At the r2SCAN meta-GGA level, trigonal K₃YSb₂O₆ (space group P3̄m1) shows a volume of the conventional unit cell (12 atoms) of 224.5 Å³.
According to DFT (PBEsol), orthorhombic BaTiO₂S (space group Pmm2) has a volume of the conventional unit cell of 86.43 Å³ and a number of atoms in the cell of 5.
According to PET-OMat-S+D3(BJ) (machine-learned potential), Cd2Zn3Se5 (space group I-4m2) has a volume of the conventional unit cell of 499.0 Å³ and a number of atoms in the cell of 20.
According to r2SCAN meta-GGA, Al2GeO5 (space group Cmcm) has a volume of the conventional unit cell (Z = 4) of 315.2 Å³ and a volume per atom of 9.850 Å³.
According to r2SCAN meta-GGA, InCuO (space group C2/c) has a volume of the conventional unit cell of 434.3 Å³ and a number of atoms in the cell of 24.
According to r2SCAN meta-GGA, Nb3Ge2 (space group P4/mbm) has a volume of the conventional unit cell of 167.3 Å³, a number of formula units Z of 2 and a volume per atom of 16.73 Å³.
According to DFT-LDA, monoclinic SrW₂O₆ (space group C2/m) has a volume of the conventional unit cell of 242.6 Å³, a number of formula units Z of 2 and a volume per atom of 13.48 Å³.
According to r2SCAN meta-GGA, Ti11O14 (space group C2/m) has a volume of the conventional unit cell of 500.5 Å³, a number of formula units Z of 2 and a volume per atom of 10.01 Å³.